[PET-OMat-S (machine-learned potential)] Sr3Pd7Si2 (#12), Ga_{Si} center, 1 out of 6: substitutional energy = 0.17 eV
[r2SCAN+rVV10] a-Si0.8B0.2O1.178N0.481 (remark: a learned potential made the glass): high-frequency relative permittivity (ε∞) = 2.60, static dielectric constant ε0 = 4.79
[rev-vdW-DF2] In2Ga2As3Sb (#156), biaxially strained by -0.5% in the (0001) plane: calculated E_gap = 0.00 eV
[r2SCAN + spin-orbit coupling] lead palladium oxide (#74) (remark: The undoped crystal's own electrons and holes change the coefficient by 10 μV/K or more up to 10¹⁹ per cm³ at 300 K, up to 10²⁰ at 600 K and up to 10²⁰ at 900 K, and the second set's often at heavier doping and lower temperature too. Those values hang on the overlap, and on giving electrons and holes the same relaxation time. r2SCAN can close a real gap. HSE06 gives these bands a gap of 0.94 eV): undoped electrical conductivity over relaxation time along the a axis at room temperature = 1.2 ×10¹⁸ per Ω m s, undoped electrical conductivity over relaxation time along the a axis at 600 K = 2.8 ×10¹⁸ per Ω m s, undoped electrical conductivity over relaxation time along the a axis at 900 K = 4.8 ×10¹⁸ per Ω m s, intrinsic b-axis conductivity normalised by the relaxation time τ at room temperature = 0.88 ×10¹⁸ per Ω m s, intrinsic b-axis conductivity normalised by the relaxation time τ at 600 K = 2.5 ×10¹⁸ per Ω m s, intrinsic b-axis conductivity normalised by the relaxation time τ at 900 K = 5.0 ×10¹⁸ per Ω m s